{"formula": "Al2Sr2Si3", "sg": "C2/m, monoclinic", "xc": "DFT-r2SCAN", "colour CIELAB (L*)": 72, "colour CIELAB (a*)": -1, "colour CIELAB (b*)": -1, "colour CIELAB (C*)": 1}
{"formula": "Cd5Zn3Rb2P2As4", "sg": "Fmm2, orthorhombic", "xc": "SevenNet-0 (machine-learned potential)", "volume [Å³ per atom]": 25.8}